According to DFT (r2SCAN), antiperovskite Fe3SnC (space group Pm-3m) has a unit cell volume (5 atoms) of 60.65 Å³. At the PBE+U level, Co2LiOF3 (space group R3m) shows a unit cell volume (hexagonal axes) of 475.0 Å³ and a number of formula units Z of 6. At the hybrid DFT (HSE06) level, Pb3CdS4 (space group Pmmm) shows a cell volume (Z = 1) of 200.2 Å³ and a volume per atom of 25.02 Å³. At the OFR2 level, CrPt5As (space group P4/mmm) shows a volume of the unit cell (7 atoms) of 109.0 Å³ and a volume per atom of 15.57 Å³.